DD-r2SCANH with spin-orbit coupling gives Rb2Al2Se3S (space group P1, triclinic) a lowest direct band-to-band transition energy minus band gap in DD-r2SCANH of 0.04 eV.

DD-r2SCANH with spin-orbit coupling gives ZrOSe (space group P213, cubic) a lowest direct band-to-band transition energy minus band gap in DD-r2SCANH of 0.67 eV.

DD-r2SCANH with spin-orbit coupling predicts that NaTlB2S6 (space group P1, triclinic) has a lowest direct band-to-band transition energy minus band gap in DD-r2SCANH of 0.29 eV.

DD-r2SCANH with spin-orbit coupling predicts that Tl4Sn2SiO3(PO4)2 (space group P21, monoclinic) has a lowest direct band-to-band transition energy minus band gap in DD-r2SCANH of 0.02 eV.

DD-r2SCANH with spin-orbit coupling predicts that half-Heusler HfIrSb (space group F-43m) has a lowest direct band-to-band transition energy minus band gap in DD-r2SCANH of 0.00 eV.

DD-r2SCANH with spin-orbit coupling gives CsGaTeSe (space group C2/m, monoclinic) a lowest direct band-to-band transition energy minus band gap in DD-r2SCANH of 0.46 eV.

DD-r2SCANH with spin-orbit coupling gives TeCl4 (space group Fdd2, orthorhombic) a lowest direct band-to-band transition energy minus band gap in DD-r2SCANH of 0.26 eV.

DD-r2SCANH with spin-orbit coupling predicts that Y2CdS4 thiospinel has a lowest direct band-to-band transition energy minus band gap in DD-r2SCANH of 0.00 eV.